We ran r²SCAN+D3(BJ) on AgTlO$_2$ in R$\bar{3}$m and found that its unit cell volume (hexagonal axes) is 193.5 Å³ and its number of atoms in the cell is 12.